Q: What does PBEsol+DMFT give for CoInPt6 (space group No. 123) (+1% equibiaxial strain in (001)) (remark: not the ground state)?
A: The electronic heat capacity coefficient γ is 79.208 mJ/(mol K²).